First-principles data

a film of tungsten mononitride (10-12) [P-6m2] on copper(100) [Fm-3m] was studied in r2SCAN+rVV10, where its W<sub>sep</sub> equals 4.11 J/m^2, its minimum interfacial distance equals 2.50 Å and its contact potential difference V<sub>CPD</sub> equals -0.183 eV.
Ba2TeF2 (I4/mmm) was studied in r2SCAN with spin–orbit coupling, where its VB spin splitting equals 0.00 meV, its VB spin-splitting coefficient α equals 0.00 eV Å, its spin splitting of the conduction band equals 0.00 meV and its spin-splitting parameter α of the conduction band equals 0.00 eV Å.
Within r²SCAN, the (11-20) facet of AgAsSe<sub>2</sub> (R-3m) (AgAsSe<sub>2</sub>-terminated, with AgAsSe<sub>2</sub> beneath, from the bulk band edges) is found to have a surface ionisation energy of 4.71 eV.
F on Te's site in InGa2Te3 (C2/m) (site 4i at 0.47 0 0.68) was studied in r2SCAN+rVV10 with HSE06 band edges (remark: further charges may be stable), where its 0–0 transition energy for electron capture starting from charge state +1 equals 0.98 eV, its Franck-Condon shift d<sub>FC</sub> for capture of an electron by a center of charge +1 equals 0.50 eV, its average phonon energy ⟨ħω⟩ for electron trapping at a defect of charge +1 equals 10 meV, its HR factor S, lower limit (e⁻ capture, charge state +1) equals 48.0, its classical electron capture barrier ΔE<sub>b</sub> (initial charge +1) equals 0.11 eV and its photoluminescence peak energy for radiative recombination of a conduction-band electron with the defect in charge state +1 equals 0.48 eV.
Within r2SCAN+rVV10, BaPuCl<sub>6</sub> (R-3) is found to have a saturation magnetization of 0.18 T.
Within HSE, C14H8CuN4S2 (C2/c) is found to have a calculated minimum vertical gap between the valence and conduction bands of 3.01 eV.
P-type conduction in half-Heusler ScPtBi was studied in r2SCAN with spin–orbit coupling (remark: The undoped crystal's own electrons and holes change the coefficient by 10 μV/K or more up to 10¹⁹ per cm³ at 300 K, up to 10²⁰ at 600 K and up to 10²⁰ at 900 K, and the second set's often at heavier doping and lower temperature too. Those values, of which some even have their sign reversed, hang on the gap, and on giving electrons and holes the same relaxation time. HSE06 gives these bands no gap), where its Seebeck coefficient (1e+18 cm⁻³ doping, 300 K) equals 17 μV K⁻¹, its Seebeck coefficient (1e+19 cm⁻³ doping, 300 K) equals 104 μV K⁻¹, its Seebeck coefficient (1e+20 cm⁻³ doping, 300 K) equals 75 μV K⁻¹ and its Seebeck coefficient (1e+21 cm⁻³ doping, 300 K) equals 24 μV K⁻¹.
Fe<sub>4</sub>CoGa (P4/mmm) was studied in DFT-LDA, where its N(E) within ~0.4 eV of E<sub>F</sub> equals 1.038 states/eV per atom, its spin polarization ratio near the Fermi energy equals -31.24 % and its largest local spin magnetic moment μ<sub>spin</sub> equals 2.553 Bohr magnetons.
Electrons as charge carriers in caesium silver antimony chloride double perovskite (Fm-3m) was studied in HSE06 with spin–orbit coupling, where its maximum power factor per unit relaxation time (PF/τ) at room temperature equals 10 ×10¹⁰ W/(m K² s), its maximum power factor per unit relaxation time (PF/τ) at 600 K equals 27 ×10¹⁰ W/(m K² s) and its maximum power factor per unit relaxation time (PF/τ) at 900 K equals 45 ×10¹⁰ W/(m K² s).
KAc<sub>2</sub>NbO<sub>6</sub> (C2/m) was studied in r²SCAN, where its Nb–O nearest-neighbor distance equals 1.83 Å, its Ac–O nearest-neighbor distance equals 2.45 Å and its K–O nearest-neighbor distance equals 2.66 Å.
hcp Ar (P63/mmc) (at 4 GPa) was studied in HSE06+D3, where its calculated band-gap energy equals 10.87 eV. Experimentally, Ar (solid) at ambient pressure has a band gap of 14.2 eV (ionization to conduction band bottom).
Within r2SCAN+rVV10, amorphous silicon hafnium lanthanum oxynitride (Hf/(Si+Hf+La) = 0.34, La/(Si+Hf+La) = 0.31, N/(N+O) = 0.29) (remark: a learned potential made the glass) is found to have an average BEC of Hf of 4.53 e, an average BEC of La of 4.20 e, an average BEC of N of -2.78 e, an average BEC of O of -2.35 e and an average BEC of Si of 3.30 e.